Simulation summary

* Y3ZnC3 (space group P4/mmm, No. 123): r²SCAN+D4 volume of the conventional unit cell (7 atoms) 116.2 Å³
* K2AgAuSeS (space group Cm, No. 8): TM volume of the conventional unit cell 604.1 Å³, number of formula units Z 4